First-principles data

At the r²SCAN level, CaRh₄In₃ (#123) shows an ε″ (interband, 3 eV) of 11 and an ε″ (interband, 5 eV) of 6.9.

According to r²SCAN, LaFe₆Si₆ (#191) has a La 5d PDOS per atom integrated over occupied states of 3.0, a lanthanum 5d band centre (filled states only, Fermi level at zero) of -3.77 eV, a La 4f PDOS per atom integrated over occupied states of 0.2, a lanthanum 4f band centre (filled states only, Fermi level at zero) of -2.66 eV, a Fe 3d PDOS per atom integrated over occupied states of 6.8 and an iron 3d band centre (filled states only, Fermi level at zero) of -2.82 eV.

According to the study of a defect (r2SCAN+rVV10, along one configuration coordinate), Cu_Cd in Hg₂Cd₃SeS₄ (#119) has a full width at half-maximum (FWHM) of the defect-related PL band at 300 K of 0.23 eV and a Huang-Rhys factor of the defect of 8.5.

At the r²SCAN level, bismuth orthoarsenate (#31) shows a m_e* along b of 0.61 m_0, an electron effective mass along c of 0.85 m_0 and an electron mass parallel to the a-axis of 1.8 m_0.

According to SevenNet-0 (machine-learned potential), Y₃PdNiCuGa₃ (#174) (remark: doubtful: it relaxed to a cell whose proportions differ from the given one's by over 8%) has a bulk modulus K of 90 GPa.

According to r2SCAN with spin–orbit coupling, Mg₂MnTaN₄ (#10) has a magnetic anisotropy constant K of 0.15 MJ/m³, an anisotropy energy E_ani of 0.078 meV per magnetic atom, an anisotropy field of 0.70 T, a magnetic hardness parameter of 0.80, a BH_max limit of 60 kJ/m³ and a spin contribution to the magnetization of 0.55 T.

At the PBE0 level, a nearest-neighbor V_O–V_O pair in wurtzite beryllium monoxide (remark: v_O–v_O(+4) may not be converged) shows a (2+/4+) level relative to the valence band maximum of 3.20 eV.

According to r2SCAN+rVV10, bilayer VC4O4F(H2O)2 has a work of separation W_sep of 0.391 J/m^2, a shear stiffness of 45.9 GPa/nm and a vertical gap between the layers' outermost atomic centres of 0.373 Å.

According to r²SCAN, Tl₄Zr₂Si₃O₁₂ (#167) has a G of 53 GPa and a Young modulus of 137 GPa.

According to r²SCAN, ScPd₂Si₂ (#129) has a Sc 3d PDOS per atom integrated over occupied states of 1.8, a scandium 3d band centre (filled states only, Fermi level at zero) of -1.97 eV, a Pd 4d PDOS per atom integrated over occupied states of 9.2, a palladium 4d band centre (filled states only, Fermi level at zero) of -4.44 eV, a Si 3p PDOS per atom integrated over occupied states of 3.0 and a silicon 3p band centre (filled states only, Fermi level at zero) of -3.88 eV.

According to HSE06, C20H8Br2O2 (P21/c) has a calculated minimum direct band gap of 1.83 eV and a calculated band gap with SOC of 1.83 eV.

At the PBEsol level, LuNbS₄ (#15) shows a cell volume per atom of 20.2 Å³ per atom.